DFT results

Compound	Space group	Method	Energy above hull [meV/atom]	Cohesive energy [eV/atom]	States at Fermi level [per eV per atom]	Unenhanced Sommerfeld coefficient [mJ/(mol K²)]	Density [g/cm³]
Y3Rh2Si2	Pbcm	r2SCAN meta-GGA	0.0	5.67	0.49	8.05	6.18